Simulation summary

We ran r²SCAN on Sc4GeC2S (P-6m2, no. 187) and found that its electronic DOS at the Fermi energy is 0.089 per eV per atom. When Cm5Tc2O12 (C2/m, no. 12) is calculated with r²SCAN, the distance to the convex hull is 0.0 meV atom⁻¹, the cohesive energy is 6.40 eV/atom, the density ρ is 10.07 g cm⁻³, the total magnetic moment is 0.00 μB per formula unit and the ΔE_f with SOC is -2.941 eV/atom.